compound & space group & functional & formation energy [eV per atom] \\
\hline
V4MnIr5 & P4/mmm & DFT (PBEsol) & -0.4 \\